Computed values

With r2SCAN meta-GGA, we obtain for Mg₂Hg₃S₄Se [R3m] a unit cell volume (hexagonal axes) of 759.5 Å³, a number of formula units Z of 3 and a volume per atom of 25.32 Å³. Calculations on LaAgO2 [P2/c] with HSE06 hybrid DFT yield a volume of the unit cell of 146.3 Å³, a number of atoms in the cell of 8 and a volume per atom of 18.29 Å³. With r2SCAN-L, we obtain for TaRh2Al3 [P4/mmm] a volume of the conventional unit cell of 86.33 Å³ and a number of formula units Z of 1. Calculations on Y₂Ni₃GaSi₄ [P-4m2] with r2SCAN meta-GGA yield a conventional cell volume (Z = 1) of 152.0 Å³ and a volume per atom of 15.20 Å³. Calculations on InAlS₃ [C2/m] with rVV10 yield a unit cell volume of 474.7 Å³ and a number of formula units Z of 4. Calculations on Cs₄TcAg₃P₄ [P-43m] with r2SCAN meta-GGA yield a conventional cell volume (Z = 1) of 340.8 Å³. With HSEsol, we obtain for Ca₃Ni₇Ge₂ [R-3m] a conventional cell volume (hexagonal axes) of 528.6 Å³, a number of formula units Z of 3 and a volume per atom of 14.68 Å³. Calculations on C₁₀H₁₀O₁₂Zn₂ [P2₁/c] with r2SCAN+rVV10 yield a unit-cell volume of 670.5 Å³ and a number of atoms in the cell of 68.